ScRuIn(10-10) slab (P-62m, #189), 10.9 Å film by r2SCAN => density of states within about 0.2 eV of the Fermi level 0.663 states/eV per atom
In3B2Sb3P2 (C2/m, #12) by PBEsol+D3 (remark: doubtful) => density of states within about 0.2 eV of the Fermi level 0.439 states/eV per atom
Zr3PtPd2Al3 (P-62m), (10-10) surface, 17.9 Å film by HSE06 => density of states within about 0.2 eV of the Fermi level 0.488 states/eV per atom
ZrNi5 (Cmmm) by AM05 => density of states within about 0.2 eV of the Fermi level 0.975 states/eV per atom
B5P2NSb2 (R3m, #160) by PBEsol => density of states within about 0.2 eV of the Fermi level 0.116 states/eV per atom
Mg5PdIn2 (I4/mmm, #139), +0.5% biaxial strain in the (001) plane by r2SCAN (remark: doubtful) => density of states within about 0.2 eV of the Fermi level 0.308 states/eV per atom
CrRh4 (I4/m), +0.5% uniaxial strain along [100] by AM05+SOC => density of states within about 0.2 eV of the Fermi level 1.134 states/eV per atom, largest spin moment on one atom 1.929 μB, largest orbital moment on one atom, in size 0.017 μB
Nb6CoRh (Pm-3, #200) by PBEsol+SOC => density of states within about 0.2 eV of the Fermi level 0.851 states/eV per atom